Simulation summary

NiPdCoFe (space group Pmmm, no. 47) (+2.4% [001]/[100] shear strain) was studied in PET-OMat-S (machine-learned potential), where its elastic strain energy equals 2.493 meV/atom and its shear stress τ equals 2.707 GPa.
Within r2SCAN, NbThN₃ (space group R3c, no. 161) is found to have a formation energy per atom of -1.59 eV/atom.
Cr₄O₁₁ (space group P1, no. 1) was studied in r2SCAN, where its calculated smallest direct band-gap energy E_g,dir equals 0.77 eV.
Within G0W0@r²SCAN, CdMgGeSe₄ (space group Pnma, no. 62) (start: r²SCAN) is found to have a minimum direct G0W0 band gap (r2SCAN starting point) of 2.37 eV and an E_g,dir − E_g (G0W0 on r2SCAN) of 0.00 eV.
Within PET-MAD-S 1.6 (machine-learned potential), Ti₃CN₂ (space group P3̄m1, no. 164) is found to have a lowest ω_opt(Γ) (< 0 if imaginary) of 174.0 cm^-1.
Within r²SCAN+U+rVV10, MoMn₂O₄ (space group C2/c, no. 15) is found to have a mass density of 5.43 g/cc.
Within PBEsol, K₂BrCl (space group P4/mmm, no. 123) is found to have an isotropic aggregate V_P of 3.433 km s⁻¹, a polycrystalline shear wave velocity of 1.916 km s⁻¹ and a θ_D from elastic constants of 198.0 K.
Within PBE+D3(BJ), a free-standing 2D crystal of ZnGeBr₆ (space group R3, no. 146) (1-layer) is found to have a cleavage energy of 0.20 J/m2.
RhPt₂O₄ (space group P4₂/mmc, no. 131) was studied in r2SCAN (remark: the magnetic order is undecided), where its largest atom-resolved magnetic moment equals 0.51 μB, its magnetization equals 0.00 T, its absolute spin polarisation at the Fermi level equals 0.0 % and its min(E_non-FM) − E_FM equals -1.1 meV per magnetic atom.
Within r²SCAN, of the electrons alone, at long wavelengths, NbKB₂O₆ (space group Pna2₁, no. 33) is found to have a birefringence of 0.041 and an optical index n of 1.798.
Within r²SCAN+rVV10, Au₃Na₂CsS₃ (space group Pmma, no. 51) is found to have a mass density of 6.15 g/cc and an energy of cohesion of 3.41 eV/atom.
Within PBE, Ga₂PdGd (space group Cmcm, no. 63) is found to have a mass density of 8.76 g/cc, a signed distance to the hull of all other phases (positive above) of -26 meV/atom, an energy of cohesion of 3.95 eV/atom and a total density of states (TDOS) at E_F of 0.51 per eV per atom.
Within r²SCAN+rVV10, NdLiSe₂ (space group P3m1, no. 156) is found to have a volume per atom of 27.0 Å³ per atom.
Within r2SCAN, Sc2S3-type Lu₂Se₃ is found to have a shear modulus G of 33 GPa and a Young's modulus E of 80 GPa.
Within SevenNet-l3i5 (machine-learned potential), Hf₂InAgO₆ (space group P4/mmm, no. 123) is found to have a lowest ω_opt(Γ) (< 0 if imaginary) of -186.8 cm^-1.
BiKTe₂ (space group R3̄m, no. 166) was studied in HSE06, where its calculated bandgap equals 1.65 eV.